DFT results

Calculations on BaAu4Sn6 (P-6m2) with r²SCAN yield a unscreened plasma energy of free electrons of 4.18 eV, a least unscreened plasma energy over polarisations of 4.02 eV, a lowest plasmon of 12.03 eV, a plasmonic quality −ε1/ε2 at 633 nm of 0.56, a sunlight absorbed by an opaque piece of 26 % and a daylight through a 10 nm film of 17 %.

With r²SCAN, we obtain for Ca12Ag6Ga (Im-3) a unscreened plasma energy of free electrons of 2.26 eV, a lowest plasmon of 9.37 eV, a plasmonic quality −ε1/ε2 at 633 nm of 0.78, a sunlight absorbed by an opaque piece of 33 %, a daylight through a 10 nm film of 42 % and a mean interband ε2 from 800 to 2500 nm of 39.